Computed values

compound	space group	method	E_hull [meV/atom]	crystal binding energy relative to isolated atoms [eV per atom]	total DOS at the Fermi energy [per eV per atom]	unrenormalised electronic heat capacity coefficient [mJ/(mol K²)]	ρ [g/cm^3]	DFT+SOC formation energy [eV per atom]
La3ScSb2	Immm	r2SCAN+rVV10	53	4.76	0.87	12.24	6.33	-1.016